{"compound": "C14H10ClN3Pd", "space_group": "No. 15", "method": "r2SCAN+rVV10", "H 1s orbital occupancy per atom": 0.7, "centre of gravity of the occupied H 1s states with respect to the top of the valence band [eV]": -6.63, "Cl 3p orbital occupancy per atom": 5.6, "centre of gravity of the occupied Cl 3p states with respect to the top of the valence band [eV]": -2.20}
{"compound": "C11H14N2O4S", "space_group": "No. 4", "method": "r2SCAN+rVV10", "electron effective mass at 5° from the a axis [m_e]": 3.0, "electron effective mass along b [m_e]": 9.6, "effective electron mass at 5° to the ab-plane normal [m_e]": 16}
{"compound": "YNiP2", "space_group": "I-4m2", "method": "r2SCAN", "CIELAB lightness": 72, "CIELAB a* (+ red, − green)": -1, "b* coordinate in CIELAB colour space": 4, "CIE 1976 a,b chroma": 4}
{"compound": "Nd2MgRuO6", "space_group": "P21/c", "system": "99Ru Mössbauer spectrum", "method": "r2SCAN", "Ru isomer shift relative to Ru metal [mm/s]": -0.24, "quadrupole coupling eQV_zz at the Ru site [mm/s]": 1.35, "electric field gradient V_zz at Ru [×10²¹ V/m²]": 17.4, "EFG asymmetry parameter η at the Ru site": 0.56}
{"compound": "21R-silicon carbide", "system": "silicon monovacancy, site 3a at 0 0 0.62", "method": "r2SCAN with HSE06 band edges", "full width at half maximum of the emission band at 300 K for hole capture at charge +1 [eV]": 0.38}
{"compound": "Rb2Ag4S3", "space_group": "No. 12", "method": "r2SCAN", "electron effective mass along b [m_e]": 0.23, "electron effective mass along a direction 22° from [001] [m_e]": 0.39, "m_e* (2° from [101]) [m_e]": 0.48}
{"compound": "AcZnAsO", "space_group": "No. 129", "system": "(101) facet, 7.6 Å film", "method": "HSE06", "conduction band minimum below the vacuum level [eV]": 1.5}
{"compound": "Ag2TeI6", "space_group": "No. 162", "method": "rVV10", "remark": "doubtful", "electron effective mass m* [m_e]": 0.32}